Calculated properties

Formula; Space group; Functional; Remark; Result
Rb2SBr4; #139; DFT-PBEsol; doubtful: two programs disagree under PBEsol; mh* (harmonic average over directions) 5.733 m_e
SnPbTi2O6; I4mm; DFT-r2SCAN; -; "mh* (harmonic average over directions) 0.646 m_e; frequency of the highest optical mode at Γ in the computed cell 841.8 1/cm; E_mix (ref. PbTiO3 and SnTiO3, both P4mm) -2.958 meV atom⁻¹"